Simulation summary

r2SCAN+rVV10 gives Y₅AuTe₄ [I4/m] a tellurium electric field gradient (V$_{zz}$) of 5.08 ×10²¹ V/m² and an electric field gradient asymmetry η at the tellurium nucleus of 0.72.